DFT results

Mg5Tl2 [Ibam] | r2SCAN meta-GGA | magnetic moment per formula unit 0.00 μB